First-principles data

zinc-blende ZnS in F-43m by r2SCAN+D3(BJ) => volume of the conventional unit cell (8 atoms) 154.2 Å³
CaMgRh2C2 in Fmmm by AM05 => unit cell volume 705.5 Å³, number of formula units Z 8
In2AlAs2Sb in Imm2 by PET-MAD-S 1.6+D3(BJ) (machine-learned potential) => cell volume V (Z = 2) 338.1 Å³
Zr3GeSi2N8 in Pm by PBEsol => cell volume (14 atoms) 190.2 Å³